PET-OMat-S (machine-learned potential) gives Cd substituting for Ti in 1T-TiSe2 (space group P-3m1) (1 in 9) (remark: doubtful: it includes the strain energy of another functional's geometry) a substitution energy of 3.61 eV.
DFT-PBEsol gives Nb$_{Cu}$ in L12 Cu$_3$Pd (substituted fraction x = 1/24) a substitution energy of -0.19 eV.
PET-OMat-S (machine-learned potential) gives Cd$_{Zn}$ (12-fold site) in Zn$_3$Cu$_2$Sc$_2$ (space group C2/m) (substituted fraction x = 1/12) a substitution energy of 0.39 eV.
DFT-r2SCAN predicts that Cl$_{O}$ in Bi$_2$Sr$_5$O$_2$ (space group P4/mmm) (substituted fraction x = 1/8) has a substitution energy of 2.09 eV.
PET-OMAD-S (machine-learned potential) gives Ba substituting for Sr (3-fold site) in Sr5Pd2In (space group Fmmm) (1 in 20) a substitution energy of 0.13 eV.
r²SCAN+SOC gives Al substituting for Zn in Mg2ZnO3 (space group P42/mmc) (1 in 8) (remark: doubtful) a substitution energy of -2.68 eV.
vdW-DF2 gives Br$_{Te}$ in HgCu$_2$SiSe$_2$Te$_2$ (space group C2) (substituted fraction x = 1/8) (remark: doubtful: it includes the strain energy of another functional's geometry) a substitution energy of -0.65 eV.
BEEF-vdW gives Nb$_{Mo}$ (8-fold site) in Mo$_4$Ta (space group I4/mmm) (substituted fraction x = 1/20) (remark: doubtful: it includes the strain energy of another functional's geometry) a substitution energy of -0.30 eV.
DFT-HSE06 predicts that Rb substituting for Cs in CsZn4As3 (space group P4/mmm) (1 in 4) (remark: doubtful: it includes the strain energy of another functional's geometry) has a substitution energy of 0.12 eV.
MACE-MPA-0 (machine-learned potential) predicts that Zn$_{Co}$ in Ni$_4$Pd$_3$Co (space group C2/m) (substituted fraction x = 1/4) has a substitution energy of -0.85 eV.
WC predicts that Sn$_{In}$ (next to 3 As and 1 P) in Ga$_3$In$_2$PAs$_4$ (space group Cm) (substituted fraction x = 1/6) (remark: doubtful: it includes the strain energy of another functional's geometry) has a substitution energy of 0.94 eV.
DFT (LDA) predicts that Pb substituting for Ge in GeF2 (space group P212121) (1 in 8) (remark: doubtful: it includes the strain energy of another functional's geometry) has a substitution energy of -0.88 eV.
SevenNet-l3i5 (machine-learned potential) gives As$_{Sb}$ (site 1 of 2) in AlIn$_6$P$_5$Sb$_2$ (space group P1) (substituted fraction x = 1/4) a substitution energy of -0.36 eV.
DFT-PBEsol gives Sn$_{Bi}$ in BiKO$_2$ (space group C2/c) (substituted fraction x = 1/8) a substitution energy of 0.14 eV.
DFT-HSE06 predicts that Co substituting for Pt (12-fold site) in CaPt7Bi2P2 (space group I4/mmm) (1 in 14) has a substitution energy of 1.24 eV.
MS-PBEl gives Pb substituting for In (site 1 of 2) in In4GaAlAs6 (space group C222) (1 in 8) (remark: doubtful: it includes the strain energy of another functional's geometry) a substitution energy of 1.14 eV.